Computed values

crystal	symmetry	method	result	expt.
BeBrF	P2₁/c	r2SCAN+rVV10	density 2.93 g/cc; energy relative to competing phases 22 meV per atom; cohesive energy 4.39 eV per atom	-
KHg	P-1	r2SCAN	density 5.32 g/cc; cohesive energy 0.92 eV per atom; DOS at the Fermi level 0.37 per eV per atom	density 5.47 g/cm³ (KHg type, triclinic)
Fe₂ReCl₁₀	C2/m	r2SCAN+U+rVV10	density 3.53 g/cc	-
K₃CrS₄	Fmm2	PBE	density 2.16 g/cc; energy relative to competing phases -13 meV per atom; cohesive energy 3.33 eV per atom; DOS at the Fermi level 0.67 per eV per atom	-
Tc₂RuC	P-6m2	r2SCAN	density 10.80 g/cc; energy relative to competing phases 42 meV per atom; cohesive energy 6.64 eV per atom; DOS at the Fermi level 0.51 per eV per atom	-
LiBaMnAs2	I-4m2	r2SCAN	density 5.07 g/cc; energy relative to competing phases 45 meV per atom; cohesive energy 3.48 eV per atom; DOS at the Fermi level 0.23 per eV per atom	-
sodium tetrafluoroborate	Cmcm	PBE	density 2.19 g/cc; cohesive energy 4.95 eV per atom	density 2.507 g/cm³ (ferruccite, calculated from X-ray cell)
BaCu2S2	I4/mmm	PBE	density 5.64 g/cc; energy relative to competing phases 19 meV per atom; cohesive energy 3.95 eV per atom	-